With r2SCAN+rVV10 and r2SCAN, we obtain for AgBaLaTe3 (P21/m, no. 11) a conduction-band Fröhlich electron–phonon coupling constant of 1.39, an E_b (electron polaron) of 25 meV, an electron-polaron mass m_pol of 0.62 m0, a hole Fröhlich parameter α_h of 1.96, a polaron binding energy E_p (holes) of 35 meV and a polaronic hole mass of 1.3 m0. Calculations on Nb2Sn (P63/mmc) with DFT-r2SCAN yield a D_calc of 8.84 g/cm³, a signed distance to the hull of all other phases (positive above) of 154 meV/atom, an atomisation energy per atom of 5.43 eV atom⁻¹ and a density of states at the Fermi level of 0.90 per eV per atom. Calculations on Li2NaSb (Fm-3m, no. 225) with DFT-HSE06 yield a calculated minimum direct band gap of 2.40 eV and a calculated E_g (with SOC) of 1.01 eV. Calculations on AgO6Se2Sr (C2/c, no. 15) with DFT-r2SCAN yield a mean atoms-in-molecules (AIM) charge on Ag of 0.98 e, a mean atoms-in-molecules (AIM) charge on Sr of 1.71 e, a mean atoms-in-molecules (AIM) charge on Se of 2.02 e and a mean atoms-in-molecules (AIM) charge on O of -1.12 e. Calculations on chromium dinitride (P-6m2, no. 187) with DFT-r2SCAN yield an elastic constant C11 of 557 GPa, an elastic constant C12 of 170 GPa, an elastic constant C13 of 150 GPa, an elastic constant C33 of 1240 GPa and an elastic constant C44 of 253 GPa. Calculations on Ca3InZn2 (Cmmm, no. 65) with DFT-r2SCAN yield a worst-axis resistivity scaling figure of merit ρ_0 × λ of 14.2 ×10⁻¹⁶ Ω m². With r2SCAN+rVV10 with HSE06 band edges, we obtain for In(101) on ZnAl2O4(001) a Schottky barrier to the conduction band of 2.17 eV. With r2SCAN+rVV10, we obtain for tin(IV) selenide (Ibam, no. 72) a dE_g/dP of -255 meV/GPa, a calculated dE_g/d ln V of 2.86 eV, a calculated logarithmic volume derivative of the minimum direct bandgap of 0.37 eV and a K of 11.2 GPa. With DFT-r2SCAN, we obtain for B2CaH8 (Fddd, no. 70) a total magnetic moment per atom of 0.00 Bohr magnetons per atom. With an estimate of Ce³⁺'s light (r2SCAN+U ΔSCF and a learned potential's force constants), we obtain for B2LaLuO6 (Pmc21, no. 26) an estimated Stokes shift of the Ce³⁺ emission of 0.68 eV and an estimated bandwidth of each component of the Ce³⁺ emission doublet at 300 K of 330 meV. Calculations on AlAsGa7P7 (Cm, no. 8) with DFT-PBEsol yield a calculated widest DOS gap near the Fermi level E_F of 1.392 eV and a calculated energy gap between occupied and unoccupied states of 1.392 eV. With DFT-r2SCAN, we obtain for Mo3W4 (C2/m, no. 12) an unscreened plasma frequency of 7.25 eV, a square root of the mean-square Fermi velocity of 8.49 ×10⁵ m/s, a λ × ρ_0 of 8.31 ×10⁻¹⁶ Ω m², a smallest intraband plasma frequency of 7.06 eV, a max. plasma freq. of 7.37 eV and a ρ_0λ along the best axis of 8.12 ×10⁻¹⁶ Ω m².